Calculated properties

Hf₃Zr₂Ge₃ (space group P6₃/mcm, hexagonal), substitutional gallium impurity at the germanium site (GaGe), 1 in 12 | r2SCAN+SOC (remark: doubtful: it includes the strain energy of another functional's geometry) | substitution energy: 0.50 eV
Sc₃PdCu₂ (space group P3̄m1, trigonal) | DFT-r2SCAN | shear modulus: 40.5 GPa | Young's modulus: 108 GPa | Poisson ratio: 0.33 | density: 5.90 g/cm³ | hydrostatic bulk modulus: 104 GPa | universal anisotropy index: 0.08
amorphous Hf₁₂.₅Al₂₅O₆₂.₅, substitutional barium impurity at the aluminum site (BaAl), mean over sites | DFT-HSE06 (remark: this method failed its lab check; a learned potential made the glass) | transition level above valence band (0/-1): 1.25 eV | transition level below conduction band (0/-1): 4.48 eV
cubic HfO₂ (111)/cubic CaSe (100) stack | r2SCAN+rVV10 | work of separation: 0.687 J/m² | shortest distance across: 2.25 Å | interface dipole: 0.379 eV